DFT results

At the r2SCAN level, YSc₂GaN₄ (P1, #1) (ordered Cm structure with 46% unlike-atom pairs) shows a calculated band gap of 1.10 eV.
At the r2SCAN level, B13C3N12 (P-3m1) shows a density of 2.16 g/cm³, an energy above competing phases of 38 meV/atom and a cohesive energy of 6.89 eV/atom.
According to r2SCAN, the vacancy-zirconium pair (V(Y)–Zr(Y)) in cubic yttrium sesquioxide (Ia3̄, #206) (remark: the host may rearrange around Zr_Y–v_Y(+2); the host may rearrange around Zr_Y–v_Y(+1)) has a transition level above valence band (+2/+1) of 0.01 eV.
According to r2SCAN+U, MgMnTi₂O₆ (R3, #146) (300 K) has a cubic forces at classical thermal displacements percent of harmonic of 14, a four phonon percent of heat carrying phonons scattering of 5 and a tunnelling percent of conductivity of 6.
According to r2SCAN+rVV10, Rb₂PbBr₄ (Pbam, #55) has a distance to the next valence band of 0.38 eV.
At the r2SCAN+U level, orthorhombic holmium orthoaluminate shows a bulk modulus of 216 GPa.
According to r2SCAN+rVV10, C₁₇H₁₄FeO₃ (P1̄, #2) has an energy above hull of 218 meV/atom, a cohesive energy of 5.21 eV/atom and a density of 1.60 g/cm³.
According to HSE06, an arsenic substitutional on oxygen in amorphous LaAlO₃ (remark: this method missed its lab check; a learned potential made the glass) has a standard deviation over sites of the vertical level above valence band (charge +1 to 0) of 0.14 eV, a standard deviation over sites of the vertical level above valence band (charge 0 to +1) of 0.26 eV, a standard deviation over sites of the vertical level above valence band (charge 0 to -1) of 0.33 eV and a standard deviation over sites of the vertical level above valence band (charge -1 to 0) of 0.22 eV.
At the r2SCAN level, CeNi₂Al₃(101̄0) surface (P6/mmm, #191) (CeAl termination above Ni and, on the other side, Ni termination above 2 Al) shows a mean surface energy of 1.43 J/m² and a mean tensile surface stress averaged over directions of 0.7 N/m.
At the r2SCAN level, ErPdSn (Pnma, #62) shows a mean interband ε2 from 800 to 2500 nm of 19.
According to r2SCAN+U, MnSnTeO₆ (P3̄1c, #163) has a rms displacement along one axis at 0 K (Mn) of 0.046 Å, a rms displacement along one axis at 0 K (Sn) of 0.032 Å, a rms displacement along one axis at 0 K (Te) of 0.029 Å and a rms displacement along one axis at 0 K (O) of 0.053 Å.
According to HSE06, a lead substitutional on tin in orthorhombic Pd₂Sn (1 in every 8 substituted) has a density of states within about 0.4 eV of the Fermi level of 0.280 states/eV per atom.
At the r2SCAN level, La₃Ga (Pm3̄m, #221) shows a highest phonon energy of 14 meV.
At the r2SCAN level, MgHf(SO₄)₃ (R3c, #161) shows a gap slope with pressure of -5.3 meV/GPa, a calculated gap slope with log volume of 0.23 eV and a hydrostatic bulk modulus of 43.4 GPa.
At the r2SCAN+DMFT at 600 K with a fixed double counting level, TaCo₄Be₃ (P4/mmm, #123) shows a magnetic ions' share of the states at the poorer edge of the gap by DMFT, taken as 0 if there is no gap or a wide band sets it of 0.00 % and a mean lasting moment of the Co atoms by DMFT of 0.06 μB.
According to r2SCAN, K₃ClF₆ (P2₁/c, #14) has a distance to the next valence band of 0.00 eV.